We ran DFT-r2SCAN on AlCa<sub>2</sub>Li (Fm-3m, No. 225) and found that its interband contribution to ε<sub>2</sub> at 0.5 eV is 58, its interband contribution to ε<sub>2</sub> at 0.75 eV is 54, its interband contribution to ε<sub>2</sub> at 1 eV is 28, its interband contribution to ε<sub>2</sub> at 1.25 eV is 13, its interband contribution to ε<sub>2</sub> at 1.5 eV is 11 and its interband contribution to ε<sub>2</sub> at 2 eV is 9.2.
We ran DFT-r2SCAN on Co<sub>4</sub>LaNaP<sub>4</sub> (P4/mmm, No. 123) and found that its interband contribution to ε<sub>2</sub> at 0.5 eV is 48, its interband contribution to ε<sub>2</sub> at 0.75 eV is 37, its interband contribution to ε<sub>2</sub> at 1 eV is 26, its interband contribution to ε<sub>2</sub> at 1.25 eV is 18, its interband contribution to ε<sub>2</sub> at 1.5 eV is 15 and its interband contribution to ε<sub>2</sub> at 2 eV is 14.
We ran DFT-r2SCAN on AgAu<sub>5</sub>Si (P4/mmm, No. 123) and found that its interband contribution to ε<sub>2</sub> at 3 eV is 7.0 and its interband contribution to ε<sub>2</sub> at 5 eV is 4.4.
We ran DFT-r2SCAN on IrSi<sub>3</sub>Sr (I4mm, No. 107) and found that its interband contribution to ε<sub>2</sub> at 0.5 eV is 58, its interband contribution to ε<sub>2</sub> at 0.75 eV is 52, its interband contribution to ε<sub>2</sub> at 1 eV is 33, its interband contribution to ε<sub>2</sub> at 1.25 eV is 39, its interband contribution to ε<sub>2</sub> at 1.5 eV is 35 and its interband contribution to ε<sub>2</sub> at 2 eV is 15.